Computed values

[r²SCAN shifted to the HSE06 gap] BaCu2V2O8 (P-1): refractive index at long wavelengths = 2.05, electronic permittivity = 4.21, refractive index at 589 nm = 2.11, birefringence at long wavelengths = 0.106, birefringence at 589 nm = 0.113, Abbe number = 23
[r²SCAN shifted to the HSE06 gap] alpha-B6O: refractive index at long wavelengths = 2.37, electronic permittivity = 5.62, refractive index at 589 nm = 2.43, birefringence at long wavelengths = 0.099, birefringence at 589 nm = 0.119, Abbe number = 32
[r²SCAN+rVV10 shifted to the HSE06 gap] Rb2H2Se (C2/c): refractive index at long wavelengths = 1.84, electronic permittivity = 3.38, refractive index at 589 nm = 1.91, birefringence at long wavelengths = 0.039, birefringence at 589 nm = 0.051, Abbe number = 15
[r²SCAN+rVV10 shifted to the HSE06 gap] CsAg2Br2Cl (Cmcm): refractive index at long wavelengths = 1.86, electronic permittivity = 3.45, refractive index at 589 nm = 1.91, birefringence at long wavelengths = 0.010, birefringence at 589 nm = 0.005, Abbe number = 23
[r²SCAN shifted to the HSE06 gap] Ra2EuSbO6 (Fm-3m): refractive index at long wavelengths = 1.90, electronic permittivity = 3.62, refractive index at 589 nm = 1.93, Abbe number = 34, onset of direct absorption at 1 per μm = 3.48 eV, computed onset above band gap = 0.14 eV
[r²SCAN+rVV10 shifted to the HSE06 gap] K2SiS3 (P-1): refractive index at long wavelengths = 1.91, electronic permittivity = 3.66, refractive index at 589 nm = 1.96, birefringence at long wavelengths = 0.088, birefringence at 589 nm = 0.102, Abbe number = 25
[r²SCAN shifted to the HSE06 gap] Cd2V2O7 (P-1): refractive index at long wavelengths = 2.13, electronic permittivity = 4.55, refractive index at 589 nm = 2.20, birefringence at long wavelengths = 0.100, birefringence at 589 nm = 0.115, Abbe number = 22
[r²SCAN+rVV10 shifted to the HSE06 gap] K2NdHoTe4 (potassium neodymium holmium telluride) (P2/m): refractive index at long wavelengths = 2.51, electronic permittivity = 6.31, refractive index at 589 nm = 2.85, birefringence at long wavelengths = 0.186, birefringence at 589 nm = 0.349, onset of direct absorption at 1 per μm = 2.66 eV
[r²SCAN shifted to the HSE06 gap] Nd2MoN4 (neodymium molybdenum nitride) (Fddd): refractive index at long wavelengths = 2.64, electronic permittivity = 6.96, refractive index at 589 nm = 2.85, birefringence at long wavelengths = 0.165, birefringence at 589 nm = 0.198, onset of direct absorption at 1 per μm = 2.41 eV
[r²SCAN+rVV10 shifted to the HSE06 gap] C28H24CoN6O8 (P-1): refractive index at long wavelengths = 1.71, electronic permittivity = 2.92, refractive index at 589 nm = 1.75, birefringence at long wavelengths = 0.273, birefringence at 589 nm = 0.302, Abbe number = 25
[r²SCAN+rVV10 shifted to the HSE06 gap] Rb2USe3S (Immm): refractive index at long wavelengths = 2.83, electronic permittivity = 7.98, refractive index at 589 nm = 2.11, birefringence at long wavelengths = 0.407, birefringence at 589 nm = 0.831, onset of direct absorption at 1 per μm = 1.11 eV
[r²SCAN+rVV10 shifted to the HSE06 gap] Cs2AgAlAs2 (cesium silver aluminum arsenide) (Ibam): refractive index at long wavelengths = 2.82, electronic permittivity = 7.94, refractive index at 589 nm = 3.37, birefringence at long wavelengths = 0.233, birefringence at 589 nm = 0.524, onset of direct absorption at 1 per μm = 2.01 eV
[r²SCAN+rVV10 shifted to the HSE06 gap] C4H14F4N2O2V (P-1): refractive index at long wavelengths = 1.57, electronic permittivity = 2.47, refractive index at 589 nm = 1.58, birefringence at long wavelengths = 0.097, birefringence at 589 nm = 0.103, Abbe number = 74
[r²SCAN shifted to the HSE06 gap] Nd(SH)2Cl (P21/m): refractive index at long wavelengths = 2.07, electronic permittivity = 4.28, refractive index at 589 nm = 2.13, birefringence at long wavelengths = 0.023, birefringence at 589 nm = 0.032, Abbe number = 24
[r²SCAN+rVV10 shifted to the HSE06 gap] Tl2AuBr5 (thallium gold bromide) (C2/m): refractive index at long wavelengths = 2.69, electronic permittivity = 7.23, refractive index at 589 nm = 3.13, birefringence at long wavelengths = 0.964, birefringence at 589 nm = 1.635, onset of direct absorption at 1 per μm = 1.57 eV
[r²SCAN+rVV10 shifted to the HSE06 gap] C15H9NO6 (P-1): refractive index at long wavelengths = 1.93, electronic permittivity = 3.72, refractive index at 589 nm = 2.05, birefringence at long wavelengths = 0.568, birefringence at 589 nm = 0.662, onset of direct absorption at 1 per μm = 2.60 eV
[r²SCAN shifted to the HSE06 gap] LiTlSiF6 (P312): refractive index at long wavelengths = 1.50, electronic permittivity = 2.25, refractive index at 589 nm = 1.52, birefringence at long wavelengths = 0.001, birefringence at 589 nm = 0.001, Abbe number = 49
[r²SCAN+rVV10 shifted to the HSE06 gap] Fr2KErCl6 (francium potassium erbium chloride) (Fm-3m) (remark: 4f levels left out): refractive index at long wavelengths = 1.67, electronic permittivity = 2.77, refractive index at 589 nm = 1.69, Abbe number = 45, onset of direct absorption at 1 per μm = 6.62 eV, computed onset above band gap = 0.20 eV
[r²SCAN shifted to the HSE06 gap] Li3Mg2NbO6 (lithium magnesium niobium oxide) (Fddd): refractive index at long wavelengths = 1.91, electronic permittivity = 3.64, refractive index at 589 nm = 1.94, birefringence at long wavelengths = 0.020, birefringence at 589 nm = 0.020, Abbe number = 35
[r²SCAN+rVV10 shifted to the HSE06 gap] Bi2In4S9 (bismuth indium sulfide) (P2_1/m): refractive index at long wavelengths = 2.85, electronic permittivity = 8.10, refractive index at 589 nm = 3.14, birefringence at long wavelengths = 0.091, birefringence at 589 nm = 0.107, onset of direct absorption at 1 per μm = 2.69 eV
[r²SCAN+rVV10 shifted to the HSE06 gap] C32H24N6O2 (P-1): refractive index at long wavelengths = 1.88, electronic permittivity = 3.52, refractive index at 589 nm = 1.95, birefringence at long wavelengths = 0.516, birefringence at 589 nm = 0.602, Abbe number = 15
[r²SCAN+U+rVV10 shifted to the HSE06 gap] NiAu2F8 (nickel gold fluoride) (C2): refractive index at long wavelengths = 1.74, electronic permittivity = 3.01, refractive index at 589 nm = 1.77, birefringence at long wavelengths = 0.294, birefringence at 589 nm = 0.324, Abbe number = 28
[r²SCAN+rVV10 shifted to the HSE06 gap] Cs2Hg6S7 (cesium mercury sulfide) (P4_2nm): refractive index at long wavelengths = 2.53, electronic permittivity = 6.41, refractive index at 589 nm = 2.80, birefringence at long wavelengths = 0.088, birefringence at 589 nm = 0.002, onset of direct absorption at 1 per μm = 1.58 eV
[r²SCAN+U shifted to the HSE06 gap] K4PaU3O12 (potassium protactinium uranium oxide) (Im-3m): refractive index at long wavelengths = 1.98, electronic permittivity = 3.92, refractive index at 589 nm = 2.03, Abbe number = 30, onset of direct absorption at 1 per μm = 5.12 eV, computed onset above band gap = 1.26 eV